Computed values

Calculations on KH7C3O3 (C2/m) with r2SCAN+rVV10 and r2SCAN yield a strongest infrared line of 2267 cm-1, a strongest infrared line's intensity of 5170 km/mol, a total infrared intensity of 10923 km/mol and a highest polar longitudinal frequency of 2956 cm-1.
Calculations on PuSrO$_4$ (C2/m, #12) with r2SCAN and HSE06 yield a strongest infrared line of 312 cm-1, a strongest infrared line's intensity of 1924 km/mol, a total infrared intensity of 4784 km/mol and a highest polar longitudinal frequency of 742 cm-1.
Calculations on TbSF (P4/nmm, #129) with DFT-r2SCAN yield a strongest infrared line of 202 cm-1, a strongest infrared line's intensity of 592 km/mol, a total infrared intensity of 1243 km/mol and a highest polar longitudinal frequency of 425 cm-1.
With DFT-r2SCAN, we obtain for LiAsF$_6$·H$_2$O (Imma, #74) a strongest infrared line of 630 cm-1, a strongest infrared line's intensity of 660 km/mol, a total infrared intensity of 3525 km/mol and a highest polar longitudinal frequency of 3751 cm-1.
With DFT-r2SCAN, we obtain for SrS$_2$C$_2$N$_2$ (C2/c, #15) a strongest infrared line of 2099 cm-1, a strongest infrared line's intensity of 1422 km/mol, a total infrared intensity of 2957 km/mol and a highest polar longitudinal frequency of 2133 cm-1.
With r2SCAN+U and PBEsol+U, we obtain for InFe$_2$CuSe$_4$ (I$\bar{4}$2m, #121) a strongest infrared line of 203 cm-1, a strongest infrared line's intensity of 391 km/mol, a total infrared intensity of 1211 km/mol and a highest polar longitudinal frequency of 241 cm-1.
With DFT-r2SCAN, we obtain for Li4Ga3Si3O12Br (P-43n) a strongest infrared line of 909 cm-1, a strongest infrared line's intensity of 4266 km/mol, a total infrared intensity of 12957 km/mol and a highest polar longitudinal frequency of 1010 cm-1.
Calculations on Ba2Ca2Bi2S (I4/mmm) with r2SCAN+rVV10 and r2SCAN yield a strongest infrared line of 378 cm-1, a strongest infrared line's intensity of 778 km/mol, a total infrared intensity of 2324 km/mol and a highest polar longitudinal frequency of 389 cm-1.
With r2SCAN+U and HSE06, we obtain for WTi$_2$O$_6$ (C2/m, #12) a strongest infrared line of 195 cm-1, a strongest infrared line's intensity of 5246 km/mol, a total infrared intensity of 16432 km/mol and a highest polar longitudinal frequency of 709 cm-1.
With r2SCAN and HSE06, we obtain for AgAuF5 (P-1) a strongest infrared line of 562 cm-1, a strongest infrared line's intensity of 571 km/mol, a total infrared intensity of 1819 km/mol and a highest polar longitudinal frequency of 650 cm-1.
With r2SCAN+rVV10 and r2SCAN, we obtain for SnAg$_2$SiTe$_4$ (Fmm2, #42) a strongest infrared line of 106 cm-1, a strongest infrared line's intensity of 559 km/mol, a total infrared intensity of 1762 km/mol and a highest polar longitudinal frequency of 363 cm-1.
Calculations on SnAlCuS$_4$ (Imma, #74) with DFT-r2SCAN yield a strongest infrared line of 304 cm-1, a strongest infrared line's intensity of 675 km/mol, a total infrared intensity of 2785 km/mol and a highest polar longitudinal frequency of 419 cm-1.
Calculations on MnMg$_4$Se$_5$ (I$\bar{4}$, #82) with r2SCAN+rVV10 and HSE06 yield a strongest infrared line of 274 cm-1, a strongest infrared line's intensity of 817 km/mol, a total infrared intensity of 2598 km/mol and a highest polar longitudinal frequency of 337 cm-1.
Calculations on FeGe(BO3)2 (P-1) with r2SCAN+U and HSE06 yield a strongest infrared line of 1252 cm-1, a strongest infrared line's intensity of 2621 km/mol, a total infrared intensity of 8504 km/mol and a highest polar longitudinal frequency of 1424 cm-1.
With r2SCAN+rVV10 and PBEsol+U, we obtain for Ba2FeSbS5 (Pnma) a strongest infrared line of 309 cm-1, a strongest infrared line's intensity of 382 km/mol, a total infrared intensity of 2962 km/mol and a highest polar longitudinal frequency of 402 cm-1.
Calculations on Aurivillius-phase W$_2$Bi$_2$O$_9$ (Pbcn, #60) with DFT-r2SCAN yield a strongest infrared line of 713 cm-1, a strongest infrared line's intensity of 3179 km/mol, a total infrared intensity of 21133 km/mol and a highest polar longitudinal frequency of 1011 cm-1.